AuZr2Hf (space group No. 123) by BEEF-vdW => conventional cell volume (Z = 1) 86.43 Å³
NaCl-type tin monosulfide by PBE => conventional cell volume 202.6 Å³, number of atoms in the cell 8
CoRuSi4 (space group No. 166) by PBEsol => conventional cell volume (hexagonal axes) 245.1 Å³, number of atoms in the cell 18
Sr3La2Sn3 (space group P63/mcm) by r²SCAN => conventional cell volume 596.5 Å³, number of atoms in the cell 16
Cs5HF4 (space group No. 87) by HSE06 => conventional cell volume (Z = 2) 572.5 Å³
Ga5AlN4P2 (space group Cm) by MACE-MPA-0 (machine-learned potential) => conventional cell volume 340.9 Å³, number of formula units Z 2, volume per atom 14.20 Å³
Sr2Ca2SiGe (space group Imma) by HSE06 => conventional cell volume (24 atoms) 761.3 Å³, volume per atom 31.72 Å³
Zn4NaAs3 (space group No. 38) by r²SCAN+rVV10 => conventional cell volume 328.0 Å³, number of atoms in the cell 16